DFT results

La12Ru6In (Im-3)
functional: r2SCAN meta-GGA
volume-normalized absorption cross section of a small nanosphere in water (400–700 nm): 15 μm²/μm³
volume-normalized absorption cross section of a small nanosphere in water (700–1350 nm): 4.4 μm²/μm³

orthorhombic YRh2B2 (Fddd)
functional: r2SCAN meta-GGA
volume-normalized absorption cross section of a small nanosphere in water (400–700 nm): 14 μm²/μm³
volume-normalized absorption cross section of a small nanosphere in water (700–1350 nm): 8.7 μm²/μm³

tetragonal CrMn2SnN (P4/mmm)
functional: r2SCAN meta-GGA
volume-normalized absorption cross section of a small nanosphere in water (400–700 nm): 17 μm²/μm³
volume-normalized absorption cross section of a small nanosphere in water (700–1350 nm): 5.3 μm²/μm³

orthorhombic La3Cu4Sn4 (Immm)
functional: r2SCAN meta-GGA
volume-normalized absorption cross section of a small nanosphere in water (400–700 nm): 13 μm²/μm³
volume-normalized absorption cross section of a small nanosphere in water (700–1350 nm): 4.5 μm²/μm³

PdIn6Ge2 (P-62m)
functional: r2SCAN meta-GGA
volume-normalized absorption cross section of a small nanosphere in water (400–700 nm): 7.8 μm²/μm³
volume-normalized absorption cross section of a small nanosphere in water (700–1350 nm): 1.9 μm²/μm³

tetragonal CaZnBi2 (I4/mmm)
functional: r2SCAN+rVV10
volume-normalized absorption cross section of a small nanosphere in water (400–700 nm): 8.3 μm²/μm³
volume-normalized absorption cross section of a small nanosphere in water (700–1350 nm): 7.7 μm²/μm³

tetragonal Y5Sc4Ir4 (I4/m)
functional: r2SCAN meta-GGA
volume-normalized absorption cross section of a small nanosphere in water (400–700 nm): 15 μm²/μm³
volume-normalized absorption cross section of a small nanosphere in water (700–1350 nm): 6.1 μm²/μm³

monoclinic Ca8Pt2Sn (C2/m)
functional: r2SCAN meta-GGA
volume-normalized absorption cross section of a small nanosphere in water (400–700 nm): 32 μm²/μm³
volume-normalized absorption cross section of a small nanosphere in water (700–1350 nm): 6.8 μm²/μm³